monoclinic Ba2Sb in P21/c, No. 14
functional: r²SCAN+rVV10
magnetic moment per formula unit: 0.00 μB

cubic MnNi7 in Fm-3m, No. 225
functional: DFT-r2SCAN
magnetic moment per formula unit: 8.57 μB

orthorhombic Ti3AsN in Cmcm, No. 63
functional: DFT-r2SCAN
magnetic moment per formula unit: 0.00 μB

monoclinic La2AuSi2 in C2/m, No. 12
functional: DFT-r2SCAN
magnetic moment per formula unit: 0.00 μB

tetragonal UCoP2 in P4/nmm, No. 129
functional: DFT-HSE06
magnetic moment per formula unit: 2.72 μB

cubic Rb2LiFeF6 in Fm-3m, No. 225
functional: DFT-r2SCAN
magnetic moment per formula unit: 0.00 μB

NaRuO3 in Pnma
functional: DFT-r2SCAN
magnetic moment per formula unit: 0.00 μB

rhombohedral BaLaSn2O6 in R32, No. 155
functional: r²SCAN+rVV10
magnetic moment per formula unit: 0.00 μB

monoclinic Ga5O6 in P21/m, No. 11
functional: DFT-r2SCAN
magnetic moment per formula unit: 0.00 μB

monoclinic Ba2SrUO6 in P21/c, No. 14
functional: DFT-r2SCAN
magnetic moment per formula unit: 0.00 μB

ScMnNiRh in Pmmm
functional: HSE12s
remark: another spin order may be lower
magnetic moment per formula unit: 5.08 μB

monoclinic Al3BS6 in Cm, No. 8
functional: DFT-r2SCAN
magnetic moment per formula unit: 0.00 μB

Lu4Pt7Ge6 in Im-3m
functional: DFT-r2SCAN
magnetic moment per formula unit: 0.00 μB

monoclinic Ag2HgGeF8 in P2/m, No. 10
functional: r²SCAN+D4
magnetic moment per formula unit: 0.00 μB

monoclinic SbN2S2Cl5 in C2/m, No. 12
functional: r²SCAN+D4
magnetic moment per formula unit: 0.00 μB

tetragonal MnFePtNi3 in P4mm, No. 99
functional: DFT-r2SCAN
remark: another spin order may be lower
magnetic moment per formula unit: 9.07 μB

RbNaNi2Rh2AlSi3 in Pmm2
functional: r²SCAN+rVV10
magnetic moment per formula unit: 0.00 μB

tetragonal BaMnCuAs2 in I-4m2, No. 119
functional: DFT-r2SCAN
magnetic moment per formula unit: 4.0 μB

chalcopyrite MgSnSb2
functional: r²SCAN+rVV10
magnetic moment per formula unit: 0.00 μB

ReCl4 in Cmmm
functional: r²SCAN+rVV10
remark: doubtful: it relaxed to a cell whose proportions differ from the given one's by over 8%
magnetic moment per formula unit: 0.00 μB

monoclinic SrVAs2 in P21/c, No. 14
functional: DFT-r2SCAN
remark: another spin order may be lower
magnetic moment per formula unit: 1.0 μB

rhombohedral Tm2(CN2)3 in R-3c, No. 167
functional: DFT-HSE06
remark: 4f moments left out
magnetic moment per formula unit: 0.00 μB

orthorhombic Pt2SeBr2 in Immm, No. 71
functional: r²SCAN+rVV10
magnetic moment per formula unit: 0.00 μB

monoclinic Mg2FeWO6 in P21/c, No. 14
functional: r²SCAN+U
magnetic moment per formula unit: 0.00 μB